r2SCAN+DMFT at 600 K with a fixed double counting gives FeCo4Ga (C2/m) a resistivity's change with a tenth of the assumed scattering rate of 8 %, a paramagnet's power factor at 600 K by DMFT of 0.3 μW/(cm K²) and a paramagnet's electronic thermal conductivity at 600 K by DMFT of 13.7 W/(m K).